Pd$_{6}$Sb$_{2}$As [P-62m] by DFT-r2SCAN → quadrupole coupling size (As) 28.3 MHz, highest NQR line (As) 14.1 MHz
RhSbS [Pmn2$_{1}$] by r2SCAN shifted to the HSE06 gap → refractive index at 589 nm (along a) 5.36, refractive index at 589 nm (along b) 5.30, refractive index at 589 nm (along c) 5.23
ZnPd$_{3}$Sr$_{2}$Sb$_{4}$ [P-4m2] by DFT-r2SCAN → states at the Fermi level per eV per atom of its element (Sr 4d) 0.20, states at the Fermi level per eV per atom of its element (Pd 4d) 0.27, states at the Fermi level per eV per atom of its element (Zn 3d) 0.009, states at the Fermi level per eV per atom of its element (Sb 5s) 0.037, states at the Fermi level per eV per atom of its element (Sb 5p) 0.39
AuGe$_{4}$Te$_{5}$ [I4/mmm] by r2SCAN+rVV10 → permittivity at 633 nm (ε1) -33, permittivity at 633 nm (ε2) 35
Pu$_{3}$BiK$_{4}$Se$_{8}$ [R-3m] by r2SCAN+rVV10 → volume 30.0 Å³ per atom
La2In3Ge3 [Pmmm] by DFT-r2SCAN → interband ε2 (3 eV) 10, interband ε2 (5 eV) 6.5
IrFeBaP$_{2}$ [I-4m2] by DFT-r2SCAN (remark: The state that began with all its spins parallel has lost its moments, and lies 26 meV per spin above this order in r2SCAN, which is far less than parallel spins do in the model. So its spins don't follow the model, and none of these values can be relied on) → mean spins with what they induce (Fe) 2.01 μB
Rb2SrThO4 [P2/m] by DFT-HSE06 → calculated band gap 4.50 eV
VMg$_{2}$I$_{6}$ [P-31m] by DFT-HSE06 → sizes of the largest moments within atomic spheres (V) 2.70 μB
InBa$_{2}$Ge$_{2}$ [P4/mbm] by DFT-r2SCAN → field gradient Vzz (Ba) -7.73 ×10²¹ V/m², field gradient's asymmetry (Ba) 0.70, quadrupole coupling size (Ba) 44.1 MHz, highest NQR line (Ba) 23.8 MHz, field gradient Vzz (In) -8.43 ×10²¹ V/m², field gradient's asymmetry (In) 0.00
Zr3TiZn8 [R3m] by DFT-r2SCAN → mean Bader basin volume (Zr) 16.7 Å³, mean Bader basin volume (Ti) 13.8 Å³, mean Bader basin volume (Zn) 16.2 Å³
Zn$_{3}$Li$_{2}$O$_{4}$ [I-43m] by DFT-r2SCAN → bulk modulus 118 GPa